Simulation summary

Crystal  Symmetry  System  Functional  Refractive index at 589 nm, if that lies below the direct gap  Birefringence at 589 nm, if that lies below the direct gap
tetragonal PtVO₄  I4₁md  gap: HSE06, wavelength: 589, thickness: 500  r2SCAN+U with independent particles and HSE06's gap, at 589 nm  3.404  0.183
double perovskite barium manganese tungstate  -  gap: HSE06, wavelength: 589, thickness: 500  r2SCAN+U with independent particles and HSE06's gap, at 589 nm  2.19  0.000